Crystal; Space group; Method; Remark; Magnetic moment [μB/formula unit]
Li6Au3Tl; P21/m; r²SCAN; -; 0.00
Rb2Au3Hg; Pmma, no. 51; r²SCAN; -; 0.00
Ti2SeS3; P-3m1, no. 164; r²SCAN; -; 0.00
Sc2MnNi3; R-3m; r²SCAN; -; 3.4
YScCF2; P3m1, no. 156; r2SCAN+rVV10; -; 0.00
SbOF; Cc, no. 9; PBE; -; 0.00
Ba2Pd4GaSn; P2/m, no. 10; r2SCAN+rVV10; -; 0.00
NiO2; Cmce, no. 64; r2SCAN+rVV10; -; 0.00
MgAl2O4; R3m; r²SCAN; -; 0.00
CuZnF4; I-4, no. 82; r²SCAN; -; 1.00
GeSeS; P21/c, no. 14; r2SCAN+D4; -; 0.00
Cu2ZnF6; Pnnm, no. 58; r²SCAN; -; 0.00
Mn4Ru2SiGe; P-4m2; vdW-DF; "doubtful; another spin order may be lower"; 4.03
ZnFe2Al2O7; C2/c, no. 15; r²SCAN; -; 0.00
Mg4Te3S; Pmm2, no. 25; r2SCAN+rVV10; -; 0.00
Ba3Pd2O5; Immm; r²SCAN; -; 0.00